First-principles data

formula	space group	case	functional	remark	result
CsRbK2I4	P2/m, #10	-	GGA-PBEsol	-	lowest optical phonon at the zone centre (negative if imaginary) 24.00 cm⁻¹; mean electronic relative permittivity 2.924; long-wavelength refractive index (mean over directions) 1.710
ScNbO4	C2/m, #12	(001) in-plane biaxial strain of +0.8%	MACE-MPA-0 (machine-learned potential)	-	lowest optical phonon at the zone centre (negative if imaginary) 70.59 cm⁻¹
C3S2	Cmce, #64	under an applied pressure of 0.5 GPa	rVV10	-	lowest optical phonon at the zone centre (negative if imaginary) 29.59 cm⁻¹
MgCu2Al3	P4/mmm, #123	-	MACE-MPA-0 (machine-learned potential)	doubtful: it relaxed to a cell whose proportions differ from the given one's by over 8%	lowest optical phonon at the zone centre (negative if imaginary) 79.27 cm⁻¹
Sr3Mg2Cu2As4	P-3m1, #164	-	r²SCAN	-	lowest optical phonon at the zone centre (negative if imaginary) 55.72 cm⁻¹; mean lattice thermal conductivity at 300 K 4.308 W/(m K); lattice thermal conductivity across the c axis at 300 K 4.730 W/(m K); lattice thermal conductivity along the c axis at 300 K 3.464 W/(m K); mean lattice thermal conductivity at 300 K with a single isotope of each element 4.362 W/(m K)
TiFeO3	R3c, #161	-	SevenNet-0 (machine-learned potential)	-	lowest optical phonon at the zone centre (negative if imaginary) 131.6 cm⁻¹
CaMnF6	R-3m, #166	lattice fixed to that of SrMnF6	HSE	-	lowest optical phonon at the zone centre (negative if imaginary) -106.8 cm⁻¹
BaCu2O2	I41/amd, #141	-	MACE-MPA-0 (machine-learned potential)	-	lowest optical phonon at the zone centre (negative if imaginary) 40.24 cm⁻¹
Li2PbTe3	Imm2, #44	-	r²SCAN	-	lowest optical phonon at the zone centre (negative if imaginary) 24.04 cm⁻¹
Cu4ZrS4	I-42m, #121	(110) in-plane biaxial strain of +1.6%	r²SCAN	-	lowest optical phonon at the zone centre (negative if imaginary) 52.81 cm⁻¹; mean electronic relative permittivity 7.969; long-wavelength refractive index (mean over directions) 2.823
BeCd2Te3	P3m1, #156	(0001) in-plane biaxial strain of -1.2%	GGA-PBEsol	-	lowest optical phonon at the zone centre (negative if imaginary) 20.16 cm⁻¹
Ba3Cu2Cd2As4	P-3m1, #164	-	r²SCAN	-	lowest optical phonon at the zone centre (negative if imaginary) 36.82 cm⁻¹
Al5As3Sb2	I-4m2, #119	-	PET-OMAD-S+D3(BJ) (machine-learned potential)	-	lowest optical phonon at the zone centre (negative if imaginary) 50.42 cm⁻¹; mean lattice thermal conductivity at 300 K 21.94 W/(m K); lattice thermal conductivity across the c axis at 300 K 25.90 W/(m K); mean lattice thermal conductivity at 300 K with a single isotope of each element 22.11 W/(m K)
Al4N3As	R-3m, #166	-	r²SCAN	-	lowest optical phonon at the zone centre (negative if imaginary) -148.0 cm⁻¹
MgHg4SeTe4	Imm2, #44	-	GAM	-	lowest optical phonon at the zone centre (negative if imaginary) 12.68 cm⁻¹
CaSnSe2	R-3m, #166	-	PET-OMat-S (machine-learned potential)	-	lowest optical phonon at the zone centre (negative if imaginary) 56.17 cm⁻¹